1. BInSb2 in No. 156: DFT-r2SCAN unit cell volume 200.9 Å³, number of formula units Z 2